1. strontium cobalt gallium oxide Sr₂CoGaO₅ [Cmc2₁, orthorhombic]: r2SCAN+U Co–O nearest-neighbor distance 1.79 angstrom, Ga–O nearest-neighbor distance 1.82 angstrom, Sr–O nearest-neighbor distance 2.50 angstrom
2. Nb6CoGa [Pm-3]: r²SCAN largest magnetic moment from the spin density integrated over an atomic sphere 1.54 μB